Computed values

Task: estimate the r2SCAN result for cubic ZrV₄W (F4̄3m).
Answer: convex hull distance ΔE_hull 60 meV atom⁻¹, crystal binding energy relative to isolated atoms 5.37 eV atom⁻¹, Fermi-level density of states 1.55 per eV per atom, unenhanced Sommerfeld coefficient γ 21.96 mJ/(mol K²), calculated density 8.73 g/cm³ and formation energy per atom including spin-orbit coupling 0.022 eV atom⁻¹

Task: estimate the PBEsol+DMFT result for cubic ScZrNi₂ (Fm3̄m).
Answer: coefficient of the T-linear term in the electronic heat capacity 9.760 mJ/(mol K²)

Q: What does PBEsol+DMFT give for hexagonal W₃VS₈ (P6̄m2)?
A: The coefficient of the T-linear term in the electronic heat capacity is 11.59 mJ/(mol K²).

Q: What does r2SCAN give for orthorhombic Fe₃Ni₃Pd₂ (Pmmm)?
A: The convex hull distance ΔE_hull is 39 meV atom⁻¹, the crystal binding energy relative to isolated atoms is 4.61 eV atom⁻¹, the Fermi-level density of states is 0.55 per eV per atom, the unenhanced Sommerfeld coefficient γ is 10.32 mJ/(mol K²) and the calculated density is 9.39 g/cm³.

Q: What does r2SCAN give for HfNbCN (P4/mmm)?
A: The S at 298.15 K is 81.08 J/(mol K).

Task: estimate the r2SCAN+U result for double perovskite Ba₂MnMoO₆.
Answer: vib. entropy (50 K) 21 J/(mol K), vib. entropy (100 K) 74 J/(mol K), vib. entropy (200 K) 172 J/(mol K), vib. entropy (298 K) 248 J/(mol K), vib. entropy (600 K) 404 J/(mol K) and vib. entropy (1000 K) 528 J/(mol K)

Task: estimate the r2SCAN result for orthorhombic PrPd₂Ga (Pnma).
Answer: convex hull distance ΔE_hull 0.0 meV atom⁻¹, Fermi-level density of states 0.46 per eV per atom, unenhanced Sommerfeld coefficient γ 4.36 mJ/(mol K²) and calculated density 9.05 g/cm³

Q: What does PBEsol+DMFT give for orthorhombic IrNi₂Pd₃ (Amm2)?
A: The coefficient of the T-linear term in the electronic heat capacity is 34.806 mJ/(mol K²).

Task: estimate the r2SCAN, harmonic result for elpasolite Cs₂NaBiF₆ (element: F).
Answer: upper-to-lower edge frequency ratio of the lowest phonon band gap (r2SCAN, 1 if no gap) 1.15, r2SCAN zero-point vibrational energy 29.2 meV atom⁻¹, vibrational entropy S_vib at 298 K (r2SCAN) 385 J/(mol K), mean vibrational frequency of the fluorine atoms calculated with r2SCAN 191 cm^-1, ⟨F⟩_F (r²SCAN) 56 N/m and single-axis r.m.s. atomic displacement √⟨u²⟩ of F at T = 0 K (r2SCAN meta-GGA) 0.0815 Å

Q: What does PBEsol+DMFT give for tetragonal Nb₂Pt (I4/mcm)?
A: The coefficient of the T-linear term in the electronic heat capacity is 7.527 mJ/(mol K²).

Task: estimate the PBEsol result for gamma-copper iodide (CuI) (at 2 GPa).
Answer: average linear thermal expansion coefficient at 300 K 8.947 ×10⁻⁶ K⁻¹, overall Grueneisen parameter (T = 300 K) 1.034, isobaric heat capacity Cp at T = 300 K 48.70 J/(mol K) and S at 298.15 K 86.44 J/(mol K)
As measured, CuI (F-43m) at ambient pressure has a linear thermal expansion coefficient of 19.2 10⁻⁶/K. As measured, CuI (marshite, F-43m) at ambient pressure has a standard entropy of 96.6 J/(mol K) (298 K). As measured, CuI (zincblende, F-43m) at ambient pressure has a heat capacity of 54 J/(mol K).

Task: estimate the r2SCAN, harmonic, at constant volume result for rhombohedral TiV₂C₂ (R3̄m) (element: C).
Answer: molar heat capacity at constant volume at 298 K (harmonic, r²SCAN) 87.5 J/(mol K)

Q: What does r2SCAN give for A15 Mo₃Pt (Pm3̄n)?
A: The convex hull distance ΔE_hull is 70 meV atom⁻¹, the crystal binding energy relative to isolated atoms is 5.75 eV atom⁻¹, the Fermi-level density of states is 0.94 per eV per atom, the unenhanced Sommerfeld coefficient γ is 8.84 mJ/(mol K²), the calculated density is 12.95 g/cm³ and the formation energy per atom including spin-orbit coupling is -0.108 eV atom⁻¹.

Q: What does r2SCAN+rVV10 give for rhombohedral K₃Ce₃GeS₈ (R3̄m)?
A: The convex hull distance ΔE_hull is 115 meV atom⁻¹, the crystal binding energy relative to isolated atoms is 4.68 eV atom⁻¹, the Fermi-level density of states is 0.92 per eV per atom, the unenhanced Sommerfeld coefficient γ is 32.5 mJ/(mol K²) and the calculated density is 3.44 g/cm³.

Task: estimate the r2SCAN result for LaZn9Ga3 (C2/m).
Answer: convex hull distance ΔE_hull 85 meV atom⁻¹, crystal binding energy relative to isolated atoms 2.15 eV atom⁻¹, Fermi-level density of states 0.24 per eV per atom, unenhanced Sommerfeld coefficient γ 7.4 mJ/(mol K²) and calculated density 7.25 g/cm³

Q: What does r2SCAN give for Tm2S3 (Ia-3)?
A: The vib. entropy (50 K) is 18.5 J/(mol K), the vib. entropy (100 K) is 54.0 J/(mol K), the vib. entropy (200 K) is 116.0 J/(mol K), the vib. entropy (298 K) is 160.0 J/(mol K), the vib. entropy (600 K) is 243.5 J/(mol K) and the vib. entropy (1000 K) is 306.5 J/(mol K).